First-principles data

Compound	Symmetry	Functional	Result
SBr	Aea2	HSE06+D3	unit cell volume (Z = 8) 535.1 Å³
Rh<sub>2</sub>CuPb	Fm-3m	DFT (r2SCAN)	unit cell volume (16 atoms) 245.4 Å³